Simulation summary

crystal; symmetry; theory; result
Nb4As3N; No. 5; PET-MAD-S 1.6 (machine-learned potential); "unit cell volume 256.8 Å³; number of atoms in the cell 16; volume per atom 16.05 Å³"
strontium orthotellurate (Sr3TeO6); No. 148; DFT-r2SCAN; "unit cell volume (hexagonal axes, Z = 6) 971.4 Å³; volume per atom 16.19 Å³"